Calculated properties

Task: estimate the PBE result for Pb$_{3}$ZnS$_{2}$Te$_{2}$ [P4/mmm, no. 123].
Answer: unit cell volume (Z = 1) 233.6 Å³

Task: estimate the PBEsol result for CuPt-type InGaAs$_{2}$.
Answer: unit cell volume (hexagonal axes, 12 atoms) 306.3 Å³

Q: What does CHGNet 0.3.0 (machine-learned potential) give for tetragonal La2CoO4 [I4/mmm]?
A: The unit cell volume is 204.7 Å³ and the number of formula units Z is 2.

Q: What does r2SCAN give for Pt$_{3}$AuZn$_{6}$ [P2$_{1}$/m, no. 11]?
A: The unit cell volume (Z = 2) is 289.6 Å³.

Q: What does r2SCAN give for ZrRuFeSn [F-43m, no. 216]?
A: The unit cell volume (Z = 4) is 254.0 Å³ and the volume per atom is 15.88 Å³.

Q: What does r2SCANh give for Ag16Be7Ge8VS32 [C2]?
A: The unit cell volume is 2557 Å³ and the number of formula units Z is 2.

Task: estimate the r2SCAN+rVV10 result for CaSb$_{4}$Te$_{7}$ [P-3m1, no. 164].
Answer: unit cell volume 394.3 Å³, number of formula units Z 1 and volume per atom 32.86 Å³

Q: What does SCAN give for InGa$_{2}$Al$_{3}$P$_{5}$N [Cm, no. 8]?
A: The unit cell volume (24 atoms) is 460.9 Å³ and the volume per atom is 19.20 Å³.

Q: What does GAM give for Ca$_{2}$ZrSnP$_{2}$N$_{2}$ [P2/m, no. 10]?
A: The unit cell volume is 146.6 Å³ and the number of formula units Z is 1.

Task: estimate the PBEsol result for Sr$_{6}$IrRhC$_{6}$P$_{4}$N$_{2}$ [Pm, no. 6].
Answer: unit cell volume (Z = 1) 410.2 Å³

Task: estimate the r2SCAN result for NiPt$_{5}$Fe$_{2}$ [I4/mmm, no. 139].
Answer: unit cell volume 227.0 Å³, number of formula units Z 2 and volume per atom 14.18 Å³

Q: What does r2SCAN give for YbPtSn [P-62m, no. 189]?
A: The unit cell volume is 193.8 Å³, the number of formula units Z is 3 and the volume per atom is 21.53 Å³.